LaYNi2P2 [P-3m1] by r²SCAN -> mean Bader basin volume V_Bader of La 20.9 Å^3, mean Bader basin volume V_Bader of Y 14.4 Å^3, mean Bader basin volume V_Bader of Ni 15.1 Å^3, mean Bader basin volume V_Bader of P 21.1 Å^3
BaCuScTe2S [Cmcm] by r2SCAN+rVV10 -> mean Bader basin volume V_Bader of Ba 26.4 Å^3, mean Bader basin volume V_Bader of Cu 14.2 Å^3, mean Bader basin volume V_Bader of Sc 11.4 Å^3, mean Bader basin volume V_Bader of Te 38.8 Å^3, mean Bader basin volume V_Bader of S 26.3 Å^3
BaNi2In [R-3m] by r²SCAN -> 5p-projected electron count per In site in the occupied bands 2.8, occupied In 5p band centre relative to E_F -2.49 eV
Ba3MgRe2N6 [P-3m1] by r²SCAN -> Bader partial charge averaged over Ba sites 1.48 e, Bader partial charge averaged over Mg sites 1.74 e, Bader partial charge averaged over Re sites 1.33 e, Bader partial charge averaged over N sites -1.47 e
ZnO [P3m1] by rMS-RPBEl -> orientationally averaged effective hole mass (harmonic average) 0.406 m_e, median ħω of optical transitions 6.304 eV [lab value: ZnO (P63mc): hole mass 0.59 m_e (overall value)]
CsNaCa2Re2O10 [P4/nmm] by r²SCAN -> largest {hkl} Wulff area fraction 64 %, Wulff shape flatness 4.64, elongation of the equilibrium crystal shape 1, energy of formation for a particle 5 nanometres in size -2.296 eV per atom
Ta2NbRe [Fm-3m] by r²SCAN -> ρ 15.77 g cm⁻³, energy relative to competing phases 26 meV per atom, cohesive energy per atom 7.75 eV per atom, D(E_F) 0.76 per eV per atom
Ag3B5O9 [P2_12_12_1] by HSE06 -> calculated VBM–CBM gap 3.25 eV
SrCaCdP2 [Cmc2_1] by r2SCAN+rVV10 -> strontium phonon band centre 107 cm⁻¹, calcium phonon band centre 187 cm⁻¹, cadmium phonon band centre 106 cm⁻¹, phosphorus phonon band centre 231 cm⁻¹
PdBiSb [P213] by r²SCAN -> partial DOS of Pd 4d states at E_F per eV and Pd atom 0.13, partial DOS of Bi 6s states at E_F per eV and Bi atom 0.028, partial DOS of Bi 6p states at E_F per eV and Bi atom 0.39, partial DOS of Sb 5s states at E_F per eV and Sb atom 0.047, partial DOS of Sb 5p states at E_F per eV and Sb atom 0.38
ZrCuIn [F-43m] by LDA -> average volume per atom 18.8 A^3/atom
CaGa2S4 [P2_1/c] by r²SCAN -> electron m* at 7° relative to [101] 0.60 m_e, electron m* at 11° relative to [10−1] 0.71 m_e, effective electron mass in the b direction 8.2 m_e
BaYPt4 [F-43m] by r²SCAN -> formation energy per atom -0.91 eV per atom
Ca2TaN3 [Cmc2_1], temp. 300 K by r²SCAN -> a-axis phonon thermal conductivity κ_ph 12 W/(m·K), lattice thermal conductivity along [010] 13 W/(m·K), κ_L,c 19 W/(m·K)
AuZn8Ga2 [C2/m] by r²SCAN -> Bader partial charge averaged over Au sites -1.01 e, Bader partial charge averaged over Zn sites 0.16 e, Bader partial charge averaged over Ga sites -0.12 e
Mn5Tl2Al [I4/mmm] by GGA-PBEsol (remark: not the ground state) -> average volume per atom 14.4 A^3/atom